DFT-r2SCAN predicts that the (101) surface of BaGa4 (I4/mmm) (ending in half a plane of Ba over Ga) has an outer atoms move out from slab middle (Ba) of -0.13 Å. DFT-r2SCAN predicts that Ir₃Si₅(010) surface (P2₁/c, #14) (Si-terminated, with a half-occupied layer of Ir₂Si₂ and 2 Ir beneath) has an outer atoms move out from slab middle (Si) of -0.42 Å. DFT-r2SCAN predicts that the (011) surface of ScVO2(SeO3)2 (P21/c) (ending in half a plane of O over Se, O, O, half a plane of O and ScO) has an outer atoms move out from slab middle (O) of -0.20 Å. DFT-r2SCAN predicts that Al₂YSi₂(101̄1) surface (P3̄m1, #164) (Al-terminated, with Si beneath) has an outer atoms move out from slab middle (Al) of -0.42 Å. DFT-r2SCAN gives KAsOF₄(111̄) surface (P2₁/c, #14) (terminated by F (out of 3 F), with 2 F (out of 3 F) and O beneath) an outer atoms move out from slab middle (F) of -0.05 Å. DFT-r2SCAN predicts that GaSrGe(101̄0) surface (P6₃/mmc, #194) (terminated by a half-occupied layer of Sr, with GaGe beneath) has an outer atoms move out from slab middle (Sr) of -0.12 Å. DFT-r2SCAN gives the (102̄) surface plane of parawollastonite (CaSiO₃) (terminated by O (out of Ca₂O), with 2 Ca (out of Ca₂O) and O beneath) an outer atoms move out from slab middle (O) of -0.12 Å. DFT-r2SCAN predicts that Zn₂Au₂MgSc(0001) surface (P3̄m1, #164) (terminated by a half-occupied layer of Mg, with AuZn beneath) has an outer atoms move out from slab middle (Mg) of -0.23 Å. DFT-r2SCAN gives the (111) surface of Mg5CdO6 (C2/m) (ending in Mg2O over O) an outer atoms move out from slab middle (Mg) of -0.14 Å and an outer atoms move out from slab middle (O) of 0.02 Å. r2SCAN+rVV10 gives C₂H₆K₃O₈P(010) surface (P1̄, #2) (O-terminated, with K beneath) an outer atoms move out from slab middle (O) of -0.11 Å. DFT-r2SCAN gives the (001) surface of LaAg2 (Imma) (ending in La over 2 Ag) an outer atoms move out from slab middle (La) of -0.45 Å. r2SCAN+rVV10 gives antiperovskite SnBa₃O(111) surface (Pm3̄m, #221) (terminated by a half-occupied layer of O, with Ba₃Sn beneath) an outer atoms move out from slab middle (O) of -0.54 Å.